Computed values

trirutile-type NiTa2O6
functional: r2SCAN+U
remark: without scattering by spins
average κL at 300 K without isotope scattering (r2SCAN+U, phonon BTE): 6.39 W/m·K

C1 Sc2 [P-3m1]
functional: r2SCAN+D3(BJ)
remark: without LO-TO splitting
highest optical phonon frequency at Γ: 485 1/cm

Cr1 Eu1 O6 Te1 [P-31c]
functional: r²SCAN
root-mean-square displacement of europium along the c axis at 298 K: 0.065 Å
u_rms,⊥c(Eu, 298 K): 0.078 Å
root-mean-square displacement of chromium along the c axis at 298 K: 0.073 Å
u_rms,⊥c(Cr, 298 K): 0.060 Å
root-mean-square displacement of tellurium along the c axis at 298 K: 0.066 Å
u_rms,⊥c(Te, 298 K): 0.056 Å

Cs1 H3 Mg1 [R-3m], lithium substituting for magnesium, site 6c at 0 0 0.38
functional: HSE
transition level ε(-/+) measured from the VBM: 2.08 eV
transition level ε(-/+) measured down from the CBM: 1.60 eV

Co1 N1 [F-43m]
functional: r²SCAN
logarithmic volume derivative of the magnetic moment: 4.47
inverse volume compressibility: 197 GPa

Ba1 Cr2 La2 O9 Ti1 [Cmmm]
functional: r2SCAN + spin-orbit coupling
μ_orb of Cr (spins ∥ b): -0.023 μ_B
orbital moment μL of Cr for spins parallel to the c axis: -0.023 μ_B

Ba2 F9 Mg2 Rb1 [R3m]
functional: r²SCAN
mean atoms-in-molecules (AIM) charge on Rb: 0.90 e
mean atoms-in-molecules (AIM) charge on Ba: 1.73 e
mean atoms-in-molecules (AIM) charge on Mg: 1.79 e
mean atoms-in-molecules (AIM) charge on F: -0.88 e

LiMg4Os2H13 [P63/mmc]
functional: HSE
electronic contribution to the dielectric constant: 4.14
refraction index: 2.04
birefringence: 0.102
optical reflectivity at photon energies below Eg: 0.116
clamped-ion polarisability: 21.4 Å³ per formula unit

K2 Se3 [Cmc21], holes
functional: r2SCAN + spin-orbit coupling
remark: The undoped crystal's own electrons and holes change the coefficient by 10 μV/K or more up to 10¹⁹ per cm³ at 900 K, and the second set's often at heavier doping and lower temperature too. Those values, of which some even have their sign reversed, hang on the gap, and on giving electrons and holes the same relaxation time. r2SCAN usually makes a gap too narrow. HSE06 gives these bands a gap of 1.49 eV
Seebeck coefficient at 600 K and a carrier concentration of 1e+18 cm⁻³: 711 μV K⁻¹
Seebeck coefficient at 600 K and a carrier concentration of 1e+19 cm⁻³: 518 μV K⁻¹
Seebeck coefficient at 600 K and a carrier concentration of 1e+20 cm⁻³: 321 μV K⁻¹
Seebeck coefficient at 600 K and a carrier concentration of 1e+21 cm⁻³: 132 μV K⁻¹

SnO2 glass, native oxygen interstitial
functional: HSE
remark: this method missed its lab check; a learned potential made the glass; only 3 of 6 sites gave a value
standard deviation over sites of the vertical charge transition level above the VBM, charge 0 to +1: 0.17 eV
standard deviation over sites of the vertical charge transition level above the VBM, charge -2 to -1: 0.12 eV

β-K2CrO4
functional: SCAN
calculated energy gap: 3.35 eV

S1 Se2 Te1 Zr2 [P3m1], on the lattice of Ge2SSe2Te
functional: BEEF-vdW
remark: doubtful: it relaxed to a cell whose proportions differ from the given one's by over 8%
DOS within ~0.2 eV of EF: 0.309 states/eV per atom

SrSnO3(001) covered by In(101)
functional: r2SCAN+rVV10
equilibrium interface separation deq: 2.05 Å

Bi2 Te3 [Pnma], sheet, 2 layers
functional: r2SCAN+D3(BJ)
calculated minimum direct energy gap: 1.191 eV
observed: bulk Bi2 Te3 (R-3m): smallest direct gap = 0.18 eV

Co1 Ni1 Se4 [C2/m]
functional: r2SCAN+rVV10
electric field gradient (EFG) Vzz at nickel nuclei: 1.31 ×10²¹ V/m²
Ni-site field-gradient asymmetry parameter: 0.25
abs(CQ) for Ni: 5.12 MHz
frequency of the uppermost Ni NQR line: 2.59 MHz
electric field gradient (EFG) Vzz at cobalt nuclei: 2.40 ×10²¹ V/m²
Co-site field-gradient asymmetry parameter: 0.35

Al2 Mn1 Ru1 [P4/mmm]
functional: r²SCAN
electric field gradient (EFG) Vzz at manganese nuclei: 2.86 ×10²¹ V/m²
Mn-site field-gradient asymmetry parameter: 0.56
abs(CQ) for Mn: 22.8 MHz
frequency of the uppermost Mn NQR line: 6.49 MHz
electric field gradient (EFG) Vzz at ruthenium nuclei: -4.76 ×10²¹ V/m²
Ru-site field-gradient asymmetry parameter: 0.46

Al8 Fe4 Ho1 [I4/mmm]
functional: r²SCAN
Fe–Fe nearest-neighbor distance: 2.50 Å
minimum iron–aluminum bond distance d_min: 2.52 Å
minimum holmium–aluminum bond distance d_min: 2.97 Å

CuAuAgSn2 [P3m1]
functional: HSE
lowest Γ-point phonon frequency excluding acoustic modes (imaginary reported as negative): 25.30 1/cm

MnSnS4 [P2/m]
functional: r2SCAN+rVV10
modulus of rigidity (G): 22.7 GPa
elastic modulus (E): 56.5 GPa
negative ratio of transverse to axial strain: 0.25
ρ: 3.97 g/cm3
inverse volume compressibility: 27.0 GPa
Ranganathan–Ostoja-Starzewski anisotropy index: 6.6

Ag1 Cr1 Te4 [P2/m]
functional: r2SCAN+rVV10
minimum chromium–tellurium bond distance d_min: 2.71 Å
minimum silver–tellurium bond distance d_min: 2.72 Å

NaHIBr [Cm]
functional: HSE
calculated Eg^dir: 4.77 eV
calculated band-gap energy (incl. SOC): 4.46 eV
calculated minimum vertical band gap in the presence of SOC: 4.50 eV

Y3Pd3Al8 [C2/m]
functional: r²SCAN
remark: metallic, and in good metals electrons carry most of the heat
B/G ratio: 1.95
P-wave velocity VP: 5.79 km/s
transverse speed of sound: 3.20 km/s
mean sound velocity vm: 3.56 km/s
Debye temperature TD: 402 K
minimum lattice contribution to the thermal conductivity: 0.97 W/m·K

La2Pt3AlGe4 [P-4m2]
functional: r²SCAN
atomic volume: 19.6 Å³/atom

Sc3FeGa3Ge2 [P-62m]
functional: r²SCAN
largest on-site spin moment (sphere-integrated): 1.63 μ_B